Ti-Cu-Al compound Ti2CuAl (Cmmm) by optB88-vdW -> conventional cell volume 122.2 Å³, number of atoms in the cell 8
lanthanum yttrium nickel oxide La3YNi4O10 (Pm) by PET-MAD-S 1.6 (machine-learned potential) -> cell volume V 228.8 Å³, number of atoms in the cell 18
HfIr2 (I41/amd) by PBEsol -> volume of the unit cell (24 atoms) 377.3 Å³
Ag2HgSiSe4 (I-42m) by HSE06 -> volume of the conventional unit cell (Z = 2) 416.2 Å³